First-principles data

Crystal, Space group, Method, Result
Cu4CaS3, Cmcm, r2SCAN, m*_DOS (electrons) 0.36 m_0; electron effective density of states (Nc) at 300 K 5.4e+18 per cm³; energy separation between the two lowest conduction bands 1.24 eV; mh* 0.59 m_0; hole DOS mass mdh 1.0 m_0; effective valence band density of states (300 K) 2.7e+19 per cm³
Na5CmO4, Immm, r2SCAN, m*_DOS (electrons) 0.38 m_0; electron effective density of states (Nc) at 300 K 5.9e+18 per cm³; energy separation to the next conduction band of the same spin 1.90 eV; mh* 5.7 m_0; hole DOS mass mdh 12 m_0; effective valence band density of states (300 K) 1.1e+21 per cm³
MgRu2O6, P42/mnm, r2SCAN, m*_DOS (electrons) 0.91 m_0; electron effective density of states (Nc) at 300 K 2.2e+19 per cm³; energy separation to the next conduction band of the same spin 0.19 eV; mh* 2.2 m_0; hole DOS mass mdh 5.5 m_0; effective valence band density of states (300 K) 3.3e+20 per cm³
RbLiO, Pnma, r2SCAN, m*_DOS (electrons) 0.43 m_0; electron effective density of states (Nc) at 300 K 7e+18 per cm³; energy separation between the two lowest conduction bands 1.47 eV; mh* 13 m_0; hole DOS mass mdh 29 m_0; effective valence band density of states (300 K) 4e+21 per cm³
AgK5O2Te, P4/mmm, r2SCAN+rVV10, m*_DOS (electrons) 1.8 m_0; electron effective density of states (Nc) at 300 K 6.3e+19 per cm³; energy separation between the two lowest conduction bands 1.75 eV; mh* 3.2 m_0; hole DOS mass mdh 5.4 m_0; effective valence band density of states (300 K) 3.2e+20 per cm³
Ni3Mo2O11Se, P-1, r2SCAN+U, m*_DOS (electrons) 6.5 m_0; electron effective density of states (Nc) at 300 K 4.2e+20 per cm³; energy separation to the next conduction band of the same spin 0.01 eV; energy separation to the opposite-spin conduction band minimum 0.10 eV; mh* 3.6 m_0; hole DOS mass mdh 3.6 m_0
Co4(C2O4)(PO4)2·2H2O, P21/c, r2SCAN+U+rVV10, m*_DOS (electrons) 9.7 m_0; electron effective density of states (Nc) at 300 K 7.6e+20 per cm³; energy separation to the next conduction band of the same spin 0.00 eV; mh* 11 m_0; hole DOS mass mdh 9.8 m_0; effective valence band density of states (300 K) 7.7e+20 per cm³
VK4S4, P42/nmc, r2SCAN+rVV10, m*_DOS (electrons) 4.3 m_0; electron effective density of states (Nc) at 300 K 2.3e+20 per cm³; energy separation to the next conduction band of the same spin 0.00 eV; energy separation to the opposite-spin conduction band minimum 0.77 eV; mh* 11 m_0; hole DOS mass mdh 8.9 m_0
RbBaCO3F, P-6m2, r2SCAN, m*_DOS (electrons) 0.59 m_0; electron effective density of states (Nc) at 300 K 1.1e+19 per cm³; energy separation between the two lowest conduction bands 2.03 eV; mh* 6.0 m_0; hole DOS mass mdh 9.8 m_0; effective valence band density of states (300 K) 7.7e+20 per cm³
Cd3PbCl8, R-3m, r2SCAN+rVV10, m*_DOS (electrons) 0.46 m_0; electron effective density of states (Nc) at 300 K 7.8e+18 per cm³; energy separation between the two lowest conduction bands 0.88 eV; mh* 2.4 m_0; hole DOS mass mdh 8.8 m_0; effective valence band density of states (300 K) 6.6e+20 per cm³
Fe2NiCl8, C2/m, r2SCAN+U+rVV10, m*_DOS (electrons) 13 m_0; electron effective density of states (Nc) at 300 K 1.2e+21 per cm³; energy separation to the next conduction band of the same spin 0.02 eV; mh* 10 m_0; hole DOS mass mdh 8.8 m_0; effective valence band density of states (300 K) 6.6e+20 per cm³
Ba2Pd(AsO4)2, C2/m, r2SCAN, m*_DOS (electrons) 7.5 m_0; electron effective density of states (Nc) at 300 K 5.2e+20 per cm³; energy separation between the two lowest conduction bands 2.57 eV; mh* 6.3 m_0; hole DOS mass mdh 12 m_0; effective valence band density of states (300 K) 1.1e+21 per cm³
CdAg2SiTe2Se2, Fmm2, r2SCAN+rVV10, m*_DOS (electrons) 0.11 m_0; electron effective density of states (Nc) at 300 K 9.2e+17 per cm³; energy separation between the two lowest conduction bands 1.35 eV; mh* 0.62 m_0; hole DOS mass mdh 1.1 m_0; effective valence band density of states (300 K) 3.1e+19 per cm³
YPbTlBr6, P-31c, r2SCAN+rVV10, m*_DOS (electrons) 5.2 m_0; electron effective density of states (Nc) at 300 K 3e+20 per cm³; energy separation between the two lowest conduction bands 0.00 eV; mh* 1.1 m_0; hole DOS mass mdh 1.0 m_0; effective valence band density of states (300 K) 2.7e+19 per cm³
Cd2MnNbO6, C2/m, r2SCAN+U, m*_DOS (electrons) 3.0 m_0; electron effective density of states (Nc) at 300 K 1.3e+20 per cm³; energy separation to the next conduction band of the same spin 0.88 eV; mh* 1.2 m_0; hole DOS mass mdh 2.6 m_0; effective valence band density of states (300 K) 1.1e+20 per cm³
CaSiSe3, P21/c, r2SCAN+rVV10, m*_DOS (electrons) 2.0 m_0; electron effective density of states (Nc) at 300 K 7.2e+19 per cm³; energy separation between the two lowest conduction bands 0.24 eV; mh* 2.0 m_0; hole DOS mass mdh 2.1 m_0; effective valence band density of states (300 K) 7.4e+19 per cm³
PaAgNa2S4, P2/m, r2SCAN, m*_DOS (electrons) 9.9 m_0; electron effective density of states (Nc) at 300 K 7.8e+20 per cm³; energy separation between the two lowest conduction bands 0.07 eV; mh* 0.97 m_0; hole DOS mass mdh 2.5 m_0; effective valence band density of states (300 K) 9.7e+19 per cm³
PuFeSr2O6, P21/c, r2SCAN+U, m*_DOS (electrons) 18 m_0; electron effective density of states (Nc) at 300 K 2e+21 per cm³; energy separation to the next conduction band of the same spin 0.00 eV; energy separation to the opposite-spin conduction band minimum 0.51 eV; mh* 3.1 m_0; hole DOS mass mdh 2.1 m_0
V2CrO7, Pa-3, r2SCAN+U, m*_DOS (electrons) 3.9 m_0; electron effective density of states (Nc) at 300 K 1.9e+20 per cm³; energy separation to the next conduction band of the same spin 0.00 eV; energy separation to the opposite-spin conduction band minimum 1.27 eV; mh* 5.2 m_0; hole DOS mass mdh 13 m_0
C6H20CuN4O6, P-1, r2SCAN+rVV10, m*_DOS (electrons) 12 m_0; electron effective density of states (Nc) at 300 K 1e+21 per cm³; energy separation to the next conduction band of the same spin 1.01 eV; energy separation to the opposite-spin conduction band minimum 1.04 eV; hole DOS mass mdh 16 m_0; effective valence band density of states (300 K) 1.6e+21 per cm³
KNaAgBr3, P21/m, r2SCAN+rVV10, m*_DOS (electrons) 0.51 m_0; electron effective density of states (Nc) at 300 K 9.2e+18 per cm³; energy separation between the two lowest conduction bands 2.26 eV; mh* 3.1 m_0; hole DOS mass mdh 5.1 m_0; effective valence band density of states (300 K) 2.9e+20 per cm³
Li2MoO6Te, P21/c, r2SCAN, m*_DOS (electrons) 7.3 m_0; electron effective density of states (Nc) at 300 K 5e+20 per cm³; energy separation between the two lowest conduction bands 0.00 eV; mh* 1.9 m_0; hole DOS mass mdh 2.1 m_0; effective valence band density of states (300 K) 7.6e+19 per cm³
Nd3Sb5O12, I-43m, r2SCAN, m*_DOS (electrons) 12 m_0; electron effective density of states (Nc) at 300 K 1e+21 per cm³; energy separation between the two lowest conduction bands 0.00 eV; mh* 5.9 m_0; hole DOS mass mdh 11 m_0; effective valence band density of states (300 K) 9.1e+20 per cm³
Ca6K2Si4O15, P2/c, r2SCAN, m*_DOS (electrons) 0.48 m_0; electron effective density of states (Nc) at 300 K 8.3e+18 per cm³; energy separation between the two lowest conduction bands 0.37 eV; mh* 7.8 m_0; hole DOS mass mdh 8.5 m_0; effective valence band density of states (300 K) 6.3e+20 per cm³